Computed values

## NiSiGe (space group P4/nmm), superlattice period 1 + 1
r2SCAN results
formation energy: -0.21 eV atom⁻¹

## Mn<sub>2</sub>VO<sub>6</sub> (space group P4<sub>2</sub>/mnm)
r2SCAN+U results
saturation magnetic polarisation J<sub>s</sub>: 0.95 T

## K<sub>2</sub>Tl<sub>2</sub>OsO<sub>6</sub> (space group C2/m)
r2SCAN shifted to the HSE06 gap results
long-wavelength refractive index: 3.08
high-frequency dielectric constant: 9.52
long-wavelength birefringence: 1.808
birefringence (λ = 589 nm): 2.024
direct optical absorption onset E<sub>onset</sub> at 1 μm⁻¹: 1.03 eV

## NbS<sub>2</sub>Br<sub>2</sub> (space group C2/m)
r2SCAN+rVV10 results
energy above the convex hull: 0.0 meV atom⁻¹
cohesive energy E<sub>c</sub>: 4.19 eV atom⁻¹
mass density: 4.33 g/cm^3

## AgSb2Te4 (space group R-3m)
r2SCAN+rVV10 results
magnetic moment: 0.00 Bohr magnetons per atom

## ScPdGa5 (space group P4/mmm)
r2SCAN results
ω<sub>p</sub>: 5.97 eV
RMS Fermi velocity: 8.79 ×10⁵ m/s
ρ<sub>0</sub> × λ: 12.6 ×10⁻¹⁶ Ω m²
lowest plasma frequency ω<sub>p</sub>: 4.11 eV
ħω_p (max): 6.71 eV
ρλ product along the best axis: 10.2 ×10⁻¹⁶ Ω m²

## Ag<sub>3</sub>GeF<sub>7</sub> (space group Cm)
r2SCAN results
remark: signs depend on the cell's orientation
ionic Pockels tensor component r<sub>31</sub>^ion: 4.20 pm/V
ionic Pockels tensor component r<sub>33</sub>^ion: 0.61 pm/V
ionic Pockels tensor component r<sub>13</sub>^ion: -0.38 pm/V
ionic Pockels tensor component r<sub>51</sub>^ion: -0.45 pm/V
ionic Pockels tensor component r<sub>53</sub>^ion: -0.32 pm/V
ionic Pockels tensor component r<sub>23</sub>^ion: -0.07 pm/V

## CsUH<sub>2</sub>Br<sub>8</sub> (space group P-1)
r2SCAN+rVV10 results
nearest-neighbour H–Br distance: 1.44 Å
nearest-neighbour U–Br distance: 2.67 Å
nearest-neighbour Cs–Br distance: 3.80 Å

## V(NH<sub>3</sub>)<sub>3</sub>F<sub>3</sub> (space group P2<sub>1</sub>/c)
r2SCAN+U+rVV10 results
average Bader volume per V atom: 8.2 Å³
average Bader volume per N atom: 16.2 Å³
average Bader volume per H atom: 3.1 Å³
average Bader volume per F atom: 15.5 Å³

## monoclinic Pb3(PO4)2 (space group C2/c)
r2SCAN+rVV10 results
heat capacity per unit mass at constant volume and 298 K: 0.289 J/(g K)

## Ca3BiP (space group Pm-3m)
r2SCAN+rVV10 results
m<sub>e</sub>*: 0.10 m0

## La2 S6 Sc1 V1 (space group P2_1/c)
r2SCAN results
magnitude of the Sc quadrupole coupling constant: 8.01 MHz
highest NQR transition frequency for Sc: 1.69 MHz
principal EFG component V<sub>zz</sub> at the V site: 6.04 ×10²¹ V/m²
η of the EFG at V: 0.15
magnitude of the V quadrupole coupling constant: 7.59 MHz
highest NQR transition frequency for V: 1.62 MHz

## In<sub>2</sub>SeS<sub>2</sub> (space group P-3m1)
r2SCAN+rVV10 results
energy above the convex hull: 35 meV atom⁻¹
cohesive energy E<sub>c</sub>: 3.53 eV atom⁻¹
mass density: 5.24 g/cm^3

## ordered CrAs<sub>0.25</sub>P<sub>0.75</sub> (space group Pmm2)
r2SCAN results
elastic constant C<sub>11</sub>: 205 GPa
elastic constant C<sub>12</sub>: 89.2 GPa
elastic constant C<sub>13</sub>: 47.2 GPa
elastic constant C<sub>22</sub>: 183 GPa
elastic constant C<sub>23</sub>: 79.9 GPa
elastic constant C<sub>33</sub>: 155 GPa

## Ta<sub>3</sub>Mo<sub>4</sub> (space group R-3m)
r2SCAN results
absorption cross section per unit volume of a small sphere in water from 400 to 700 nm: 11 μm²/μm³
absorption cross section per unit volume of a small sphere in water from 700 to 1350 nm: 4.0 μm²/μm³

## Sc<sub>9</sub>HfIn<sub>2</sub> (space group P4/mmm)
r2SCAN results
closest Sc–Sc contact distance: 3.17 Å
nearest-neighbour Sc–In distance: 3.20 Å
nearest-neighbour Sc–Hf distance: 3.21 Å